Calculated properties

| Crystal | Functional | Remark | Result |
|---|---|---|---|
| Co (0001) [P6_3/mmc]/MgO (100) [Fm-3m] | r²SCAN+rVV10 | this method failed a lab check: work of separation | interface separation energy 0.907 J/m² |
| C2/m Y2Si2O7(110) on R-3m KHoS2(0001) | r²SCAN+rVV10 | - | interface separation energy 0.329 J/m²; minimum atom–atom distance between film and substrate 2.69 Å; interface dipole 1.03 eV |
| P63/mmc Tc(0001) on Immm K2PtS2(001), fit 2 | r²SCAN+rVV10 | this method failed a lab check: work of separation | interface separation energy 0.557 J/m² |
| Co (0001) on a Li3PO4 (110) substrate | r²SCAN+rVV10 | this method failed a lab check: a work of adhesion's change between two substrates | work of interfacial separation per unit area 0.65 J/m²; adhesion energy Wad (capped at twice the metal's surface energy) 0.65 J/m²; Young–Dupré contact angle 138 deg |
| Pt(001) on BaO-ended BaZrO3(001) (cubic perovskite structure) | r²SCAN+rVV10 | this method failed a lab check: a work of adhesion's change between two substrates | work of interfacial separation per unit area 1.35 J/m²; adhesion energy Wad (capped at twice the metal's surface energy) 1.35 J/m²; Young–Dupré contact angle 117 deg |
| CdS (111)B [F-43m]/Ga2O3 (0001) [R-3c], coincidence cell 2 | r²SCAN+rVV10 | - | interface separation energy 1.02 J/m²; minimum atom–atom distance between film and substrate 2.18 Å; interface dipole -1.01 eV |
| Li (111) [Im-3m]/Hf (0001) [P6_3/mmc] | r²SCAN+rVV10 | - | interface separation energy 1.93 J/m²; minimum atom–atom distance between film and substrate 3.00 Å; work function difference (film minus the substrate) -1.72 eV |
| PtSi (100) [Pnma]/TaN (10-11) [P-62m] | r²SCAN+rVV10 | - | interface separation energy 2.60 J/m²; minimum atom–atom distance between film and substrate 1.73 Å; work function difference (film minus the substrate) 0.98 eV |
| LiGa (110) [Fd-3m]/MgO (100) [Fm-3m] | r²SCAN+rVV10 | this method failed a lab check: work of separation | interface separation energy 0.587 J/m² |
| IrO2 (110) [P4_2/mnm]/Bi2Te3 (0001) [R-3m] | r²SCAN+rVV10 | this method failed a lab check: work of separation | interface separation energy 0.78 J/m² |
| Im-3m Nb(100) on I41/a HfGeO4(001) | r²SCAN+rVV10 | this method failed a lab check: work of separation | interface separation energy 2.07 J/m² |
| ZnS (110) [F-43m]/MgH2 (100) [P4_2/mnm] | r²SCAN+rVV10 | - | interface separation energy 0.804 J/m²; minimum atom–atom distance between film and substrate 1.64 Å; interface dipole 0.783 eV |
| Os (0001) on a N-terminated Ta2N (0001) substrate | r²SCAN+rVV10 | - | work of interfacial separation per unit area 2.95 J/m²; adhesion energy Wad (capped at twice the metal's surface energy) 2.95 J/m²; Young–Dupré contact angle 101 deg; interlayer distance at the interface 1.35 Å |
| ZrCoBi (110) [F-43m]/MgF2 (110) [P4_2/mnm] | r²SCAN+rVV10 | - | interface separation energy 0.516 J/m²; minimum atom–atom distance between film and substrate 2.28 Å; interface dipole -0.0722 eV |
| Co2FeSi (110) [Fm-3m]/GaP (110) [F-43m] | r²SCAN+rVV10 | this method failed a lab check: work of separation | interface separation energy 2.17 J/m² |
| Pnma GdScO3(001) on Fm-3m NaCl(110), fit 3 | r²SCAN+rVV10 | - | interface separation energy 1.01 J/m²; minimum atom–atom distance between film and substrate 2.34 Å; interface dipole 0.701 eV |
| Fm-3m LiCl(100) on P63/mmc MoTe2(0001) | r²SCAN+rVV10 | - | interface separation energy 0.229 J/m²; minimum atom–atom distance between film and substrate 3.57 Å; interface dipole 0.0773 eV |
| Cccm SrGa2Te4(010) on P-3m1 La2O2S(0001) | r²SCAN+rVV10 | - | interface separation energy 0.46 J/m²; minimum atom–atom distance between film and substrate 2.33 Å; interface dipole -0.03 eV |
| Bi2Se3O10 (100) [C2/c]/As2Te3 (001) [C2/m] | r²SCAN+rVV10 | - | interface separation energy 0.215 J/m²; minimum atom–atom distance between film and substrate 3.17 Å; interface dipole 0.609 eV |
| LaTaO4 (001) [P2_1/c]/CaPtF6 (01-12) [R-3] | r²SCAN+rVV10 | - | interface separation energy 0.804 J/m²; minimum atom–atom distance between film and substrate 2.23 Å; interface dipole -0.638 eV |
| Mg (0001) [P6_3/mmc]/V3Sn (100) [Pm-3n] | r²SCAN+rVV10 | - | interface separation energy 1.80 J/m²; minimum atom–atom distance between film and substrate 2.77 Å; work function difference (film minus the substrate) -0.618 eV |
| Bi2Se3 (0001) [R-3m]/HfZrO4 (001) [P2_1] [ferroelectric hafnia (100)] | r²SCAN+rVV10 | - | interface separation energy 0.35 J/m²; minimum atom–atom distance between film and substrate 3.02 Å; interface dipole -0.56 eV |
| I41/amd Sn(101) on Fdd2 Y3Ge5(010) | r²SCAN+rVV10 | - | interface separation energy 1.42 J/m²; minimum atom–atom distance between film and substrate 2.76 Å; work function difference (film minus the substrate) 0.449 eV |
| CuAlO2 (10-10) [P6_3/mmc]/BaO (100) [Fm-3m] | r²SCAN+rVV10 | - | interface separation energy 0.49 J/m²; minimum atom–atom distance between film and substrate 1.96 Å; interface dipole 1.03 eV |